## AgCoCl3 [Cmc21], sheet, 2 layers
HSE06+D3 results
remark: not the ground state
net moment: 0.60 μB per atom

## InSmS3 [Pmc21, No. 26]
HSE06+D3 results
remark: 4f moments left out
net moment: 0.00 μB per atom

## Be2SiON2 [Cmc21]
DFT (r2SCAN) results
net moment: 0.00 μB per atom

## SnCu2Th2 [P4/mbm, No. 127]
r2SCAN+rVV10 results
net moment: 0.00 μB per atom

## Hf2Zn2LuF15 [C222, No. 21]
PBE0 results
net moment: 0.00 μB per atom

## Sr2Pb2GdCu3O8 [P4/mmm]
DFT (r2SCAN) results
net moment: 0.00 μB per atom

## Sm-211 (CuSm2BaO5)
DFT-PBE results
remark: in its own antiferromagnetic order; 4f moments left out
net moment: 0.00 μB per atom

## ZnCdF5 [C2/c, No. 15]
DFT (r2SCAN) results
net moment: 0.00 μB per atom

## Cu2Ba2O5 [Pbam, No. 55]
DFT (r2SCAN) results
net moment: 0.03 μB per atom

## SnTi3H [Pm-3m, No. 221]
DFT (r2SCAN) results
net moment: 0.00 μB per atom

## CsNaNpCl6 [P-31c]
r2SCAN+rVV10 results
net moment: 0.33 μB per atom

## Co3FeMn2Si2 [R3m, No. 160]
DFT (r2SCAN) results
net moment: 1.12 μB per atom

## Al5Mn2 [P63/mmc, No. 194]
DFT (r2SCAN) results
net moment: 0.00 μB per atom

## VSc2Te4 [Cm, No. 8]
r2SCAN+rVV10 results
net moment: 0.00 μB per atom

## Bi7Pd2Ba3 [Cmmm, No. 65]
r2SCAN+rVV10 results
net moment: 0.00 μB per atom

## MnYbNaO3 [Cmcm, No. 63]
r2SCAN+U results
net moment: 0.00 μB per atom